r²SCAN+rVV10 predicts that TaCo2Ru (space group P4/mmm) (remark: doubtful: it includes the strain energy of another functional's geometry) has an E_mix (ref. TaCo3 and TaRu3, both Pm-3m) of 14.67 meV/atom.